Calculated properties

* KNCO in R3m, (11-20) surface, 12.5 Å film: HSE calculated bandgap energy 5.50 eV